Calculated properties

| Crystal | Functional | Remark | Result |
|---|---|---|---|
| beryllium-doped GaP with a dopant concentration of 10^18.8 cm⁻³, grown at 900 °C and anion share 0.4 | VASP (PBEsol) | - | log10 of the holes per cm³ 18.80; log10 of the solubility per cm³ 20.44; supersaturation -0.769 eV |
| SnS, doped with 10^18.52 cm⁻³ Na and 10^18.4 cm⁻³ Pb, grown at 300 °C with anion share 1 | HSE (33% exact exchange) defect energies in mass action | - | log10 of the holes per cm³ 18.54; log10 of the solubility per cm³ 19.01; supersaturation -0.113 eV |
| aluminum-doped 4H-SiC with a doping concentration of 10^18.85 cm⁻³, grown at 1550 °C, an anion share of 1 and a hydrogen pressure of 10^−1 bar | VASP (PBEsol with hybrid band edges) | hydrogen from H2 or its compound with the anion, whichever gives it the lower chemical potential | log10 of the holes per cm³ 16.51; log10 of the compensating charge per cm³ 15.17; supersaturation -0.320 eV |
| thallium-doped SnS with a dopant concentration of 10^18.72 cm⁻³, grown at 700 °C and anion share 1 | Our DFT code (r²SCAN) | - | log10 of the holes per cm³ 20.41; log10 of the compensating charge per cm³ 15.35 |
| CdTe with a CdSe content of 20% and phosphorus doping of 10^18.5 cm⁻³, for a growth temperature of 1000 °C and an anion share of 0.3 | VASP (PBEsol with hybrid band edges) | - | log10 of the holes per cm³ 17.20; log10 of the compensating charge per cm³ 18.33; log10 of the solubility per cm³ 18.78; supersaturation -0.110 eV |
| beryllium-doped GaAs with a dopant concentration of 10^18.35 cm⁻³, annealed at 500 °C after growth at 500 °C, an anion share of 0.5 and a hydrogen partial pressure of 10^−0.5 bar | Our DFT code (r²SCAN) | - | log10 of the holes per cm³ 18.35; acceptor level 0.0202 eV; log10 of the solubility per cm³ 20.22; supersaturation -0.633 eV |
| 4H polytype of SiC containing 10^19.5 Ga atoms/cm³ and 10^20.7 Ge atoms/cm³ as dopants after growth at 2200 °C with anion share 1 | HSE06 defect energies in mass action | - | log10 of the holes per cm³ 17.49; supersaturation -0.0800 eV |
| sodium-doped SnSe with a dopant concentration of 10^18.35 cm⁻³, grown at 300 °C and anion share 0.98 | HSE (33% exact exchange) defect energies in mass action | - | log10 of the holes per cm³ 18.37; log10 of the compensating charge per cm³ 12.14; supersaturation -0.0917 eV |
| sodium-doped ZnTe with a dopant concentration of 10^17.5 cm⁻³, grown at 1000 °C and anion share 1 | Our DFT code (r²SCAN) | - | log10 of the holes per cm³ 19.47; acceptor level 0.0447 eV; log10 of the compensating charge per cm³ 15.59; supersaturation -0.376 eV |
| copper-doped ZnTe with a dopant concentration of 10^17.5 cm⁻³, grown at 320 °C and anion share 0.3 | VASP (PBEsol) | - | log10 of the holes per cm³ 17.37; log10 of the solubility per cm³ 17.81; supersaturation -0.0679 eV |
| AlSb with 30% GaSb, doped with 10^19.9 cm⁻³ Ge, grown at 575 °C with anion share 0 and 10^−3 bar of hydrogen, annealed at 350 °C | VASP (PBEsol with hybrid band edges) | - | log10 of the holes per cm³ 19.38; acceptor level 0.0248 eV; log10 of the compensating charge per cm³ 19.44; supersaturation 0.0583 eV |
| 550 °C-annealed AlP with an InP content of 47% and magnesium doping of 10^16.9 cm⁻³ (growth conditions: 720 °C, anion share 0.5, 10^−1 bar hydrogen) | VASP (PBEsol) | - | log10 of the holes per cm³ 16.88; acceptor level 0.0587 eV; supersaturation -0.316 eV |